Calculated properties

compound	symmetry	method	volume of the unit cell [Å³]	number of formula units Z
SmCuSn	P6_3mc, no. 186	MACE-MPA-0 (machine-learned potential)	137.2	2